We ran HSE06 hybrid DFT on Ag4TiTe4 [#121] and found that its unit-cell volume is 536.0 Å³ and its number of atoms in the cell is 18.
We ran HSE06 hybrid DFT on Ag2ZnSnS2Te2 [#42] and found that its cell volume is 881.4 Å³ and its number of formula units Z is 4.
We ran r²SCAN+rVV10 on thallium gallium telluride [#140] and found that its unit cell volume (16 atoms) is 489.9 Å³.
When K5H4Br [#166] is calculated with PET-MAD-S 1.6 (machine-learned potential), the conventional cell volume (hexagonal axes, 30 atoms) is 759.2 Å³.